First-principles data

Compound	Space group	Method	Electron effective mass averaged in the layer plane from r2SCAN [mₑ]
GaSeBr	Pca2₁, no. 29	derived from a calculation of effective masses (r²SCAN on HSE06+D3's structure, without spin-orbit coupling)	0.36
antimony oxybromide	P4/nmm, no. 129	DFT-r2SCAN	0.26